compound & space group & method & result \\
\hline
monoclinic AgMn3O8 & C2/m, no. 12 & r2SCAN+U & Ag 4d partial density of states at the Fermi level per eV per Ag atom 0.30; Mn 3d partial density of states at the Fermi level per eV per Mn atom 0.16; O 2p partial density of states at the Fermi level per eV per O atom 0.13 \\
tetragonal La2PdAgAs2O2 & P-4m2, no. 115 & r²SCAN & La 5d partial density of states at the Fermi level per eV per La atom 0.15; La 4f partial density of states at the Fermi level per eV per La atom 0.069; Pd 4d partial density of states at the Fermi level per eV per Pd atom 0.70; Ag 4d partial density of states at the Fermi level per eV per Ag atom 0.24; As 4s partial density of states at the Fermi level per eV per As atom 0.019; As 4p partial density of states at the Fermi level per eV per As atom 1.05 \\
tetragonal MgV2Ni9 & P4/mmm, no. 123 & r²SCAN & V 3d partial density of states at the Fermi level per eV per V atom 0.68; Ni 3d partial density of states at the Fermi level per eV per Ni atom 0.13 \\
rhombohedral Ca2La2Pt3 & R-3m, no. 166 & r²SCAN & Ca 3d partial density of states at the Fermi level per eV per Ca atom 0.41; La 5d partial density of states at the Fermi level per eV per La atom 0.97; La 4f partial density of states at the Fermi level per eV per La atom 0.090; Pt 5d partial density of states at the Fermi level per eV per Pt atom 0.17 \\
cubic YRhGa3 & Pm-3m, no. 221 & r²SCAN & Y 4d partial density of states at the Fermi level per eV per Y atom 0.52; Rh 4d partial density of states at the Fermi level per eV per Rh atom 0.67; Ga 4s partial density of states at the Fermi level per eV per Ga atom 0.063; Ga 4p partial density of states at the Fermi level per eV per Ga atom 0.25 \\
rhombohedral Pt2CuAg & R-3m, no. 166 & r²SCAN & Pt 5d partial density of states at the Fermi level per eV per Pt atom 0.51; Cu 3d partial density of states at the Fermi level per eV per Cu atom 0.13; Ag 4d partial density of states at the Fermi level per eV per Ag atom 0.034 \\
SrNb4O6 & P4/mmm & r²SCAN & Sr 4d partial density of states at the Fermi level per eV per Sr atom 0.028; Nb 4d partial density of states at the Fermi level per eV per Nb atom 0.47; O 2p partial density of states at the Fermi level per eV per O atom 0.044 \\
tetragonal La8Ge5Si & I-4, no. 82 & r²SCAN & La 5d partial density of states at the Fermi level per eV per La atom 0.026; La 4f partial density of states at the Fermi level per eV per La atom 0.003; Ge 4s partial density of states at the Fermi level per eV per Ge atom 0.001; Ge 4p partial density of states at the Fermi level per eV per Ge atom 0.007; Si 3p partial density of states at the Fermi level per eV per Si atom 0.007 \\
rhombohedral ScZr3Zn8 & R3m, no. 160 & r²SCAN & Sc 3d partial density of states at the Fermi level per eV per Sc atom 0.69; Zr 4d partial density of states at the Fermi level per eV per Zr atom 0.69; Zn 3d partial density of states at the Fermi level per eV per Zn atom 0.010 \\
rhombohedral Rh3In4 & R-3m, no. 166 & r²SCAN & Rh 4d partial density of states at the Fermi level per eV per Rh atom 0.60; In 5s partial density of states at the Fermi level per eV per In atom 0.041; In 5p partial density of states at the Fermi level per eV per In atom 0.28 \\
monoclinic Sc4Bi2PSe & P2/m, no. 10 & r²SCAN & Sc 3d partial density of states at the Fermi level per eV per Sc atom 0.62; Bi 6s partial density of states at the Fermi level per eV per Bi atom 0.003; Bi 6p partial density of states at the Fermi level per eV per Bi atom 0.15; P 3p partial density of states at the Fermi level per eV per P atom 0.057; Se 4p partial density of states at the Fermi level per eV per Se atom 0.045 \\
hexagonal SrGa3 & P63/mmc, no. 194 & r²SCAN & Sr 4d partial density of states at the Fermi level per eV per Sr atom 0.58; Ga 4s partial density of states at the Fermi level per eV per Ga atom 0.040; Ga 4p partial density of states at the Fermi level per eV per Ga atom 0.39 \\
stannite Cu2HgSnTe4 & - & r2SCAN+rVV10 & Cu 3d partial density of states at the Fermi level per eV per Cu atom 0.027; Hg 5d partial density of states at the Fermi level per eV per Hg atom 0.003; Sn 5s partial density of states at the Fermi level per eV per Sn atom 0.005; Sn 5p partial density of states at the Fermi level per eV per Sn atom 0.003; Te 5s partial density of states at the Fermi level per eV per Te atom 0.001; Te 5p partial density of states at the Fermi level per eV per Te atom 0.034 \\
tetragonal Ag2AlSnSe4 & I-4, no. 82 & r2SCAN+rVV10 & Ag 4d partial density of states at the Fermi level per eV per Ag atom 0.053; Al 3p partial density of states at the Fermi level per eV per Al atom 0.084; Sn 5s partial density of states at the Fermi level per eV per Sn atom 0.64; Sn 5p partial density of states at the Fermi level per eV per Sn atom 0.013; Se 4p partial density of states at the Fermi level per eV per Se atom 0.39 \\
rhombohedral Li2PtAl2 & R-3m, no. 166 & r²SCAN & Pt 5d partial density of states at the Fermi level per eV per Pt atom 0.17; Al 3p partial density of states at the Fermi level per eV per Al atom 0.39 \\
tetragonal TaNi2Zn & P4/mmm, no. 123 & r²SCAN & Ta 5d partial density of states at the Fermi level per eV per Ta atom 0.76; Ni 3d partial density of states at the Fermi level per eV per Ni atom 0.54; Zn 3d partial density of states at the Fermi level per eV per Zn atom 0.009 \\
tetragonal Sc2Mg8Ag & P4/mmm, no. 123 & r²SCAN & Sc 3d partial density of states at the Fermi level per eV per Sc atom 1.49; Ag 4d partial density of states at the Fermi level per eV per Ag atom 0.027 \\
rhombohedral CuZnS2 & R3m, no. 160 & r²SCAN & Cu 3d partial density of states at the Fermi level per eV per Cu atom 0.65; Zn 3d partial density of states at the Fermi level per eV per Zn atom 0.030; S 3p partial density of states at the Fermi level per eV per S atom 0.54 \\
trigonal Sc2PdAl6 & P-3m1, no. 164 & r²SCAN & Sc 3d partial density of states at the Fermi level per eV per Sc atom 0.95; Pd 4d partial density of states at the Fermi level per eV per Pd atom 0.24; Al 3p partial density of states at the Fermi level per eV per Al atom 0.25 \\
BaPd2In5 & Immm & r²SCAN & Ba 5d partial density of states at the Fermi level per eV per Ba atom 0.31; Pd 4d partial density of states at the Fermi level per eV per Pd atom 0.15; In 5s partial density of states at the Fermi level per eV per In atom 0.045; In 5p partial density of states at the Fermi level per eV per In atom 0.27 \\
CoNi2Rh & I4/mmm & r²SCAN & Co 3d partial density of states at the Fermi level per eV per Co atom 0.82; Ni 3d partial density of states at the Fermi level per eV per Ni atom 0.56; Rh 4d partial density of states at the Fermi level per eV per Rh atom 0.67 \\
orthorhombic CaPdGa & Pbcm, no. 57 & r²SCAN & Ca 3d partial density of states at the Fermi level per eV per Ca atom 0.29; Pd 4d partial density of states at the Fermi level per eV per Pd atom 0.11; Ga 4s partial density of states at the Fermi level per eV per Ga atom 0.054; Ga 4p partial density of states at the Fermi level per eV per Ga atom 0.37 \\
La6TeBr8 & R-3 & r2SCAN+rVV10 & La 5d partial density of states at the Fermi level per eV per La atom 0.84; La 4f partial density of states at the Fermi level per eV per La atom 0.25; Te 5s partial density of states at the Fermi level per eV per Te atom 0.00; Te 5p partial density of states at the Fermi level per eV per Te atom 0.050; Br 4p partial density of states at the Fermi level per eV per Br atom 0.036 \\
HgSnPo & P4/nmm & r2SCAN+rVV10 & Hg 5d partial density of states at the Fermi level per eV per Hg atom 0.003; Sn 5s partial density of states at the Fermi level per eV per Sn atom 0.004; Sn 5p partial density of states at the Fermi level per eV per Sn atom 0.093; Po 6p partial density of states at the Fermi level per eV per Po atom 0.024 \\
orthorhombic BaZnSb2 & Pnma, no. 62 & r2SCAN+rVV10 & Ba 5d partial density of states at the Fermi level per eV per Ba atom 0.11; Zn 3d partial density of states at the Fermi level per eV per Zn atom 0.001; Sb 5s partial density of states at the Fermi level per eV per Sb atom 0.002; Sb 5p partial density of states at the Fermi level per eV per Sb atom 0.078 \\
rhombohedral BaMgPdAg & R3m, no. 160 & r²SCAN & Ba 5d partial density of states at the Fermi level per eV per Ba atom 0.51; Pd 4d partial density of states at the Fermi level per eV per Pd atom 0.11; Ag 4d partial density of states at the Fermi level per eV per Ag atom 0.025 \\
C14 ZrOs2 & - & r²SCAN & Zr 4d partial density of states at the Fermi level per eV per Zr atom 0.66; Os 5d partial density of states at the Fermi level per eV per Os atom 0.77 \\
RhPtAl & Pnma & r²SCAN & Rh 4d partial density of states at the Fermi level per eV per Rh atom 0.95; Pt 5d partial density of states at the Fermi level per eV per Pt atom 0.41; Al 3p partial density of states at the Fermi level per eV per Al atom 0.11 \\
Y12Ni5In & Immm & r²SCAN & Y 4d partial density of states at the Fermi level per eV per Y atom 0.94; Ni 3d partial density of states at the Fermi level per eV per Ni atom 0.37; In 5s partial density of states at the Fermi level per eV per In atom 0.013; In 5p partial density of states at the Fermi level per eV per In atom 0.55 \\
orthorhombic Nb14PtSn & Cmmm, no. 65 & r²SCAN & Nb 4d partial density of states at the Fermi level per eV per Nb atom 0.85; Pt 5d partial density of states at the Fermi level per eV per Pt atom 0.34; Sn 5s partial density of states at the Fermi level per eV per Sn atom 0.041; Sn 5p partial density of states at the Fermi level per eV per Sn atom 0.26 \\
orthorhombic ZrTaCr & Imma, no. 74 & r²SCAN & Zr 4d partial density of states at the Fermi level per eV per Zr atom 1.02; Ta 5d partial density of states at the Fermi level per eV per Ta atom 0.88; Cr 3d partial density of states at the Fermi level per eV per Cr atom 0.81 \\
orthorhombic Ti5VCo6 & Immm, no. 71 & r²SCAN & Ti 3d partial density of states at the Fermi level per eV per Ti atom 0.58; V 3d partial density of states at the Fermi level per eV per V atom 0.81; Co 3d partial density of states at the Fermi level per eV per Co atom 0.18 \\